DFT results

r²SCAN run on Al8MoTi3 (space group Amm2, orthorhombic) finished: unit cell volume (Z = 2) = 371.2 Å³
r2SCANh run on Al7GaIn24P32 (space group P-43m, cubic) finished: unit cell volume (64 atoms) = 1544 Å³
HSE06+D3 run on CdTe finished: unit cell volume = 267.6 Å³, number of formula units Z = 4
r2SCAN+SOC run on PdAu (space group P-3m1) finished: cell volume = 64.82 Å³, number of formula units Z = 2, volume per atom = 16.21 Å³
r²SCAN run on WVZr (space group Imma, orthorhombic) finished: cell volume V = 209.6 Å³, number of atoms in the cell = 12
SevenNet-l3i5 (machine-learned potential) run on OsMgP2 (space group R3m, rhombohedral) finished: unit cell volume (hexagonal axes, Z = 3) = 248.9 Å³, volume per atom = 20.74 Å³
r²SCAN run on Au3Ta (space group Pmmn, orthorhombic) finished: unit cell volume (8 atoms) = 137.9 Å³
GFN1-xTB (tight binding) run on ordered AlP0.5As0.5 (space group Pmn2_1, orthorhombic) finished: unit cell volume (8 atoms) = 171.6 Å³
PBEsol+D3(BJ) run on C5N4 (space group R3c) finished: cell volume (hexagonal axes) = 724.2 Å³, number of formula units Z = 6
MACE-MPA-0 (machine-learned potential) run on Ga7PAs6 (space group I-4m2, tetragonal) finished: unit cell volume (Z = 2) = 650.1 Å³
r2SCAN+U run on CaLaW2O7 (space group C2/c) finished: unit-cell volume (Z = 4) = 576.8 Å³
r²SCAN run on Mg2CrV3S8 (space group R-3m) finished: conventional cell volume (hexagonal axes, 42 atoms) = 803.5 Å³, volume per atom = 19.13 Å³
HSE run on FeReMn2B4 (space group Pm, monoclinic) finished: conventional cell volume = 73.44 Å³, number of formula units Z = 1
SevenNet-0 (machine-learned potential) run on Ga2V5Nb (space group P-4m2, tetragonal) finished: cell volume (Z = 1) = 115.4 Å³
r2SCAN+U run on VRuAlO5 (space group P2_1/c, monoclinic) finished: unit cell volume (32 atoms) = 309.1 Å³
r2SCAN+rVV10 run on PdBr (space group R-3m) finished: unit cell volume (hexagonal axes) = 262.9 Å³, number of formula units Z = 6
r2SCAN+rVV10 run on V3TaN4 (space group R-3m, rhombohedral) finished: unit cell volume (hexagonal axes, 24 atoms) = 220.5 Å³
GGA-PBEsol run on CsGeBiBr6 (space group P312, trigonal) finished: cell volume V (9 atoms) = 366.2 Å³, volume per atom = 40.69 Å³
r²SCAN run on Ta2NbPd2 (space group I4/mmm) finished: unit cell volume (Z = 2) = 167.1 Å³, volume per atom = 16.71 Å³
r2SCAN+D3(BJ) run on C7H5Sb (space group Pc, monoclinic) finished: volume of the unit cell (26 atoms) = 339.0 Å³
HSE run on TiHf2Ge2 (space group P4/mbm, tetragonal) finished: cell volume V = 179.0 Å³, number of atoms in the cell = 10
HSE12+SOC run on Nb3Ta5N6 (space group C2/m, monoclinic) finished: conventional cell volume = 325.0 Å³, number of formula units Z = 2
GGA-PBEsol run on Pd2Ag7 (space group P-31m) finished: unit-cell volume (9 atoms) = 144.8 Å³, volume per atom = 16.09 Å³
PET-MAD-S 1.6 (machine-learned potential) run on Al2TiN3 (space group Cmcm, orthorhombic) finished: unit cell volume (Z = 4) = 247.2 Å³
r²SCAN run on RbSbF6 (space group R-3, rhombohedral) finished: cell volume V (hexagonal axes, 24 atoms) = 386.9 Å³
r²SCAN run on InFeMg3N4 (space group P2/m, monoclinic) finished: volume of the unit cell = 218.2 Å³, number of formula units Z = 2
rev-vdW-DF2 run on SnCl3F (space group P6_3/m, hexagonal) finished: unit cell volume (Z = 2) = 278.7 Å³
r2SCAN+rVV10 run on HgPbCaCl6 (space group P-31c, trigonal) finished: cell volume V = 508.0 Å³, number of atoms in the cell = 18, volume per atom = 28.22 Å³
HSE run on wurtzite-derived ZnSiN2 finished: unit-cell volume = 164.6 Å³, number of atoms in the cell = 16
PET-MAD-S 1.6 (machine-learned potential) run on ordered LiMg0.5Hg0.5 (space group Fm-3m, cubic) finished: volume of the unit cell = 280.9 Å³, number of atoms in the cell = 16
r²SCAN run on Cu2Au5Ga (space group I4/mmm) finished: volume of the unit cell (16 atoms) = 254.2 Å³
GGA-PBE run on RuAs (space group Pnma) finished: unit cell volume (8 atoms) = 123.7 Å³